r2SCAN+rVV10 run on monoclinic CdCu2Cs2Br6 (C2/m) finished: cell volume = 687.5 Å³, number of atoms in the cell = 22
vdW-DF-cx run on Sr2TlInBr6 (R3) finished: cell volume (hexagonal axes) = 1135 Å³, number of formula units Z = 3
PET-OMat-S (machine-learned potential) run on rhombohedral PtCo3Si4 (R3) finished: cell volume (hexagonal axes, Z = 3) = 283.4 Å³, volume per atom = 11.81 Å³
GGA-PBEsol run on L1₂-ordered Pd3Ag finished: cell volume (4 atoms) = 59.93 Å³